Simulation summary

Crystal & Symmetry & Functional & Remark & Result \\
\hline
Ca$_{2}$Ni$_{3}$CuGaSi & P3m1, No. 156 & SOGGA & - & unit cell volume 136.7 Å³; number of atoms in the cell 8 \\
SrZn$_{5}$ & P6/mmm, No. 191 & LDA & - & unit cell volume (Z = 1) 101.5 Å³ \\
CsCl-type RuAl & - & MACE-MPA-0 (machine-learned potential) & - & unit cell volume 27.25 Å³; number of formula units Z 1 \\
Cd$_{4}$S$_{2}$TeSe & Pm, No. 6 & Stillinger-Weber (force field) & - & unit cell volume 221.2 Å³; number of formula units Z 1; volume per atom 27.65 Å³ \\
In$_{2}$NbO$_{5}$ & Pbcn, No. 60 & r2SCAN & - & unit cell volume (Z = 8) 864.0 Å³; volume per atom 13.50 Å³ \\
C24H12N2S2 & P-1 & r2SCAN+rVV10 & - & unit cell volume 873.6 Å³; number of formula units Z 2 \\
SnSiO$_{4}$ & Cmmm, No. 65 & r2SCAN+rVV10 & - & unit cell volume 117.8 Å³; number of atoms in the cell 12 \\
Mn8FeCoPt6 & Fmmm & PET-OMat-S (machine-learned potential) & not the ground state & unit cell volume 919.2 Å³; number of atoms in the cell 64 \\
CoGaGe & Pnma, No. 62 & BEEF-vdW & - & unit cell volume 183.4 Å³; number of atoms in the cell 12 \\
AuAlSe2 & I-42d & PBEsol & - & unit cell volume (Z = 4) 381.1 Å³; volume per atom 23.82 Å³ \\
Mg4P2O & I4/mmm & r2SCAN & - & unit cell volume (Z = 2) 216.8 Å³ \\
TiSnSi & P$\bar{1}$, No. 2 & r2SCAN & - & unit cell volume (48 atoms) 928.3 Å³ \\
Ga$_{4}$B$_{3}$As$_{7}$ & R3m, No. 160 & PBEsol & - & unit cell volume (hexagonal axes) 784.3 Å³; number of formula units Z 3 \\
Ca$_{2}$SnO$_{4}$ & Pbam, No. 55 & PBE & - & unit cell volume (14 atoms) 188.8 Å³ \\
Sr$_{2}$In$_{6}$Sn & P$\bar{3}$m1, No. 164 & PBEsol & - & unit cell volume (9 atoms) 250.5 Å³ \\
KCdCl$_{2}$Br & P4/mmm, No. 123 & GAM & - & unit cell volume 158.3 Å³; number of atoms in the cell 5 \\
BeZnTe$_{2}$ & P$\bar{4}$m2, No. 115 & SevenNet-l3i5 (machine-learned potential) & - & unit cell volume (Z = 1) 105.5 Å³ \\
URuGe & P$\bar{6}$2m, No. 189 & r2SCAN & - & unit cell volume (9 atoms) 165.8 Å³ \\
Y$_{2}$IrSi & Amm2, No. 38 & r2SCAN+rVV10 & - & unit cell volume (8 atoms) 174.5 Å³; volume per atom 21.82 Å³ \\
WMoTe$_{4}$ & Pmn2$_{1}$, No. 31 & r2SCAN+rVV10 & - & unit cell volume 314.3 Å³; number of formula units Z 2 \\
LuAu$_{2}$GaS$_{4}$ & I$\bar{4}$, No. 82 & r2SCAN+D4 & - & unit cell volume 364.1 Å³; number of atoms in the cell 16; volume per atom 22.76 Å³ \\
RbScGeBr$_{3}$Cl$_{3}$ & P1, No. 1 & r2SCAN & - & unit cell volume 304.3 Å³; number of atoms in the cell 9 \\
ZrGeO4 & I41/a & r2SCAN & - & unit cell volume 252.1 Å³; number of atoms in the cell 24 \\
RbNbP$_{2}$O$_{8}$ & C2/m, No. 12 & PET-OMAD-S (machine-learned potential) & - & unit cell volume (Z = 2) 387.0 Å³; volume per atom 16.13 Å³ \\